[r2SCAN+rVV10] Nb3B2(110) grown on InGaSb2(100) [zincblende (110)] (remark: this method failed a lab check: work of separation): ideal work of separation = 2.45 J/m2